Simulation summary

formula	symmetry	functional	sunlight absorbed by an opaque piece [%]	daylight through a 10 nm film [%]	width of hyperbolic range [eV]	mean interband ε2 from 800 to 2500 nm
ordered HgSe₀.₅S₀.₅	I4̄2d	r²SCAN+rVV10	71	52	0.00	4.0
Sr₂AgAuBi₂ intermetallic	P6̄m2	r²SCAN+rVV10	53	15	0.00	8.6